DFT results

r²SCAN predicts that SrCo2SbN [Cmcm] has a shear modulus of 48.3 GPa, a modulus of elasticity of 116 GPa, a Poisson's ratio of 0.20, a mass per unit volume of 6.72 g/cm^3, a bulk modulus of 63.3 GPa and a universal anisotropy index A^U of 0.25.
r²SCAN gives ZnPd2PtO6 [Cmmm] (absolute temperature 600 K) a κL,a of 7.2 W/(m·K), a κph ∥ b of 6.5 W/(m·K) and a κL along c of 8.9 W/(m·K).
r²SCAN predicts that Ba2Cu7(AsO4)6 [P-1] has an average on-site harmonic force constant for barium of 108 N/m, an average on-site harmonic force constant for copper of 186 N/m, an average on-site harmonic force constant for arsenic of 735 N/m and an average on-site harmonic force constant for oxygen of 256 N/m.
r²SCAN gives KBa2IrO4 [I4/mmm] an average Bader charge of K of 0.79 e, an average Bader charge of Ba of 1.55 e, an average Bader charge of Ir of 1.07 e and an average Bader charge of O of -1.24 e.
r2SCAN+rVV10 predicts that NiSi2(111)/1L-WSSe (Se side down) has an ideal work of separation (unrelaxed) of 0.366 J/m2, an interlayer distance of 3.251 Å, a contact work function of 4.548 eV and a change in vacuum level upon adsorption of the 2D material of 0.528 eV.
optB88-vdW+SOC predicts that Mn3Ni2 [P4/mmm] (remark: doubtful) has an electronic DOS in a window of about ±0.2 eV centered on the Fermi energy of 0.910 states/eV per atom, a maximum local spin moment of 3.402 μ_B and a maximum absolute local orbital moment of 0.050 μ_B.
HSE gives Na6CaO4 [P63mc] a theoretical band gap of 3.61 eV.
DFT-LDA predicts that NbW2Mo [F-43m] (remark: doubtful) has an electronic DOS in a window of about ±0.2 eV centered on the Fermi energy of 0.400 states/eV per atom.
PBEsol+SOC predicts that La4Y4Sc [I4/mmm] (remark: without LO-TO splitting) has a maximum zone-center phonon frequency (no LO-TO splitting) of 151 cm-1.
HSE gives Si on Hf's site next to Ta on Hf's site in HfZrO4 [Pc] (an ordered alloy) a M_tot (q = +2) of 1 μ_B, a M_tot (q = +1) of 0 μ_B and a M_tot (q = -1) of 0 μ_B.
r²SCAN gives bismuth scandium oxide [Pnma] a shear modulus of 61.6 GPa, a modulus of elasticity of 153 GPa, a Poisson's ratio of 0.24, a mass per unit volume of 7.28 g/cm^3, a bulk modulus of 95.6 GPa and a universal anisotropy index A^U of 0.15.
r²SCAN predicts that BaCu2Zn3 [Cmcm] has a Re(ε) at 633 nm of -10 and an Im(ε) at 633 nm of 14.
r2SCAN+rVV10 predicts that KU2Se6 [Pnma] has an enthalpy of formation of -1.31 eV/atom.
r²SCAN gives Sr2PdInO6 [P21/c] a theoretical VBM-to-CBM gap of the insulating spin channel of 1.45 eV.
r²SCAN gives Ti2SiN [P63/mmc] a Ti 3d projected DOS at the Fermi level (states/eV per Ti atom) of 0.53, a Si 3p projected DOS at the Fermi level (states/eV per Si atom) of 0.12 and a N 2p projected DOS at the Fermi level (states/eV per N atom) of 0.049.
r2SCAN+rVV10 predicts that K3RaBr4 [P63/mmc] has a Ra-site Vzz of 4.03 ×10²¹ V/m² and an electric field gradient asymmetry η at the radium nucleus of 0.00.